Calculated properties

Co2SeI2 (space group I-4m2), double counting: following, kelvin: 600 by PBEsol+DMFT at 600 K, paramagnetic -> DMFT bandgap Eg in the PM phase 2.6 eV, largest screened local moment along one axis from paramagnetic DMFT 2.8 Bohr magnetons, largest unscreened (instantaneous) local moment along one axis within DMFT 2.86 Bohr magnetons
V4Sb2H (space group I4/mmm), double counting: fixed, kelvin: 600 by PBEsol+DMFT at 600 K with a fixed double counting, paramagnetic -> DMFT bandgap Eg in the PM phase 0.0 eV, DMFT mass enhancement 1.7, γ_DMFT per f.u. 20.5 mJ/(mol K²), largest screened local moment along one axis from paramagnetic DMFT 0.8 Bohr magnetons, largest unscreened (instantaneous) local moment along one axis within DMFT 2.12 Bohr magnetons
Mn8Al9Si7 (space group P4mm) by PBEsol+DMFT at 600 K with a fixed double counting, paramagnetic -> DMFT bandgap Eg in the PM phase 0.0 eV, DMFT mass enhancement 2.8, γ_DMFT per f.u. 35.4 mJ/(mol K²), largest unscreened (instantaneous) local moment along one axis within DMFT 2.32 Bohr magnetons, largest screened local moment along one axis from paramagnetic DMFT 1.4 Bohr magnetons
TiCoP (space group Pnma), double counting: fixed, kelvin: 600 by PBEsol+DMFT at 600 K with a fixed double counting, paramagnetic -> DMFT bandgap Eg in the PM phase 0.0 eV, DMFT mass enhancement 1.3, γ_DMFT per f.u. 1.5 mJ/(mol K²), largest screened local moment along one axis from paramagnetic DMFT 0.1 Bohr magnetons, largest unscreened (instantaneous) local moment along one axis within DMFT 1.62 Bohr magnetons
Lu6Co23 (space group Fm-3m), double counting: fixed, kelvin: 600 by PBEsol+DMFT at 600 K with a fixed double counting, paramagnetic -> DMFT bandgap Eg in the PM phase 0.0 eV, DMFT mass enhancement 2.2, γ_DMFT per f.u. 449.2 mJ/(mol K²), largest screened local moment along one axis from paramagnetic DMFT 1.4 Bohr magnetons, largest unscreened (instantaneous) local moment along one axis within DMFT 1.80 Bohr magnetons
PrNiTeO6 (space group C2), u: 7.0, j: 0.7, double counting: following, kelvin: 1200 by PBEsol+DMFT at 1200 K with U = 7 eV and J = 0.7 eV, paramagnetic (remark: 4f levels left out; 4f moments left out) -> DMFT bandgap Eg in the PM phase 1.1 eV, largest screened local moment along one axis from paramagnetic DMFT 1.8 Bohr magnetons, largest unscreened (instantaneous) local moment along one axis within DMFT 1.81 Bohr magnetons
Fe7P (space group Im-3m), double counting: fixed, kelvin: 1200 by PBEsol+DMFT at 1200 K with a fixed double counting, paramagnetic -> DMFT bandgap Eg in the PM phase 0.0 eV, largest screened local moment along one axis from paramagnetic DMFT 2.2 Bohr magnetons, largest unscreened (instantaneous) local moment along one axis within DMFT 2.55 Bohr magnetons
Co2Ni7H (space group P-31m), double counting: fixed, kelvin: 600 by PBEsol+DMFT at 600 K with a fixed double counting, paramagnetic -> DMFT bandgap Eg in the PM phase 0.0 eV, DMFT mass enhancement 2.2, γ_DMFT per f.u. 155.1 mJ/(mol K²), largest screened local moment along one axis from paramagnetic DMFT 1.1 Bohr magnetons, largest unscreened (instantaneous) local moment along one axis within DMFT 1.69 Bohr magnetons